{"formula": "Fe2Co8Ni5Pd", "sg": "Cm", "xc": "PET-OMat-S (machine-learned potential)", "volume of the conventional unit cell [Å³]": 359.9, "number of formula units Z": 2}
{"formula": "PbTe (lead monotelluride)", "sg": "P6₃/mmc", "xc": "PBEsol", "volume of the conventional unit cell [Å³]": 135.8, "number of formula units Z": 2}